| Formula | Space group | Case | Method | Remark | Result |
|---|---|---|---|---|---|
| hexagonal GaPtZr(0001) surface | P-62c, no. 190 | outermost layer Zr₃Pt, subsurface Pt | DFT (r2SCAN) | - | work function φ 3.61 eV |
| rhombohedral AsLaO₃ | R3m, no. 160 | - | SevenNet-0+D3(BJ) (machine-learned potential) | without LO-TO splitting | highest Γ-point phonon frequency 697 1/cm |
| orthorhombic C₁₄H₁₈Br₄GeN₂ | Cmce, no. 64 | - | r2SCAN+rVV10 | - | computed E_g (direct) 2.26 eV |
| Ge6SiC | R3m | +1% uniaxial strain along [0001], other dimensions held | DFT (r2SCAN) | - | minimum optical phonon frequency ω_min at the Γ point (imaginary modes negative) 60.27 1/cm |
| amorphous Si47N43O10 at 2.877 g/cm³ | - | - | r2SCAN+rVV10 | a learned potential made the glass | harmonic specific heat at 500 K 0.950 J/g·K; harmonic specific heat at 600 K 1.01 J/g·K |
| tetragonal CdIn₂LaZn | I-4m2, no. 119 | - | PBEsol+D3(BJ) | - | computed band gap 0.00 eV |
| hexagonal Al₃RuY₁₀ | P6₃/mmc, no. 194 | - | DFT (r2SCAN) | - | elastic shear modulus 25.7 GPa; Young's modulus 66.5 GPa; transverse contraction ratio 0.30; crystallographic density D_x 4.62 g/cc; B 54.0 GPa; universal elastic anisotropy index 0.33 |
| tetragonal CuNpOSb | P4/nmm, no. 129 | - | DFT (r2SCAN) | - | DOS within ~0.2 eV of E_F 0.833 states/eV per atom; spin polarization around the Fermi energy 72.83 %; maximum spin magnetic moment on a single atom 3.563 μ_B |
| trigonal Ca₃STe₂ | P-3m1, no. 164 | free holes | HSE06 + SOC | - | 900 K Seebeck coefficient when doped to 1e+18 carriers per cubic centimeter 547 μV K⁻¹; 900 K Seebeck coefficient when doped to 1e+19 carriers per cubic centimeter 351 μV K⁻¹; 900 K Seebeck coefficient when doped to 1e+20 carriers per cubic centimeter 172 μV K⁻¹; 900 K Seebeck coefficient when doped to 1e+21 carriers per cubic centimeter 68 μV K⁻¹ |
| monoclinic Al₂La₃Zn₄ | C2/m, no. 12 | - | DFT (r2SCAN) | - | elastic constant C11 102 GPa; elastic constant C12 45.0 GPa; elastic constant C13 38.8 GPa; elastic constant C22 118 GPa; elastic constant C23 28.7 GPa; elastic constant C33 94.5 GPa |
| cubic HfO₈Sr₆(1 0 0) surface | Fm-3m, no. 225 | outermost layer O, subsurface Sr₄O₂, from the bulk band edges | DFT (r2SCAN) | - | surface electron affinity 0.03 eV |
| orthorhombic PSnZr₃ | Cmcm, no. 63 | - | DFT (r2SCAN) | - | CIELAB lightness 74; CIELAB a* (+ red, − green) 2; b* 4; CIELAB chroma 5 |